[DFT-r2SCAN] Sc4Ni3Rh (Pmmm, orthorhombic): first-neighbor distance r(Sc–Ni) = 2.71 Å, first-neighbor distance r(Sc–Rh) = 2.74 Å
[DFT-r2SCAN] NiPd6Zn2 (Fmmm, orthorhombic): first-neighbor distance r(Pd–Zn) = 2.57 Å, first-neighbor distance r(Ni–Pd) = 2.59 Å